DFT results

compound; space group; functional; compression modulus [GPa]
triclinic Cu3BiLa2Sr2KO10; P-1; DFT-r2SCAN; 71